NbAs2 (C2/m)
functional: DFT (r2SCAN)
volume of the unit cell: 218.3 Å³
number of atoms in the cell: 12

TlI3 (Pnma)
functional: DFT (r2SCAN)
volume of the unit cell: 669.0 Å³
number of formula units Z: 4

TaNbB2 (Amm2)
functional: DFT-PBEsol
volume of the unit cell: 89.18 Å³
number of formula units Z: 2
volume per atom: 11.15 Å³

MgAg5Ga6 (C2/m)
functional: DFT (r2SCAN)
volume of the unit cell (Z = 2): 418.1 Å³
volume per atom: 17.42 Å³

IrRh2Al3 (Cmmm)
functional: optB86b-vdW
volume of the unit cell (Z = 2): 160.8 Å³

TiSiO4 (C2)
functional: DFT-PBE
volume of the unit cell (24 atoms): 453.3 Å³

PdAuAgBi (R-3m)
functional: DFT-PBE
volume of the unit cell (hexagonal axes): 475.2 Å³
number of atoms in the cell: 24
volume per atom: 19.80 Å³

ZrVMoGa4 (I-4m2)
functional: LDA+SOC
volume of the unit cell (14 atoms): 209.8 Å³

trirutile Ta2VO6
functional: r2SCAN+U
volume of the unit cell: 209.0 Å³
number of atoms in the cell: 18

ZrSn2S3Se3 (P3m1)
functional: sX-LDA
volume of the unit cell (Z = 1): 213.3 Å³
volume per atom: 23.70 Å³

Li2GaAlO4 (C2/m)
functional: DFT-PBEsol
volume of the unit cell: 135.2 Å³
number of formula units Z: 2

CoNiInBi (Pmn2_1)
functional: DFT-PBEsol
volume of the unit cell (8 atoms): 140.4 Å³
volume per atom: 17.55 Å³

BaMg2IrIn (P4/mmm)
functional: DFT (r2SCAN)
volume of the unit cell (Z = 1): 135.9 Å³
volume per atom: 27.18 Å³

Y3GeSe2 (Immm)
functional: DFT (r2SCAN)
volume of the unit cell (Z = 2): 295.4 Å³

Mg3SSeTe (P3m1)
functional: DFT-PBE
volume of the unit cell (6 atoms): 167.1 Å³

Sb4S3 (R-3m)
functional: r2SCAN+rVV10
volume of the unit cell (hexagonal axes): 555.5 Å³
number of atoms in the cell: 21
volume per atom: 26.45 Å³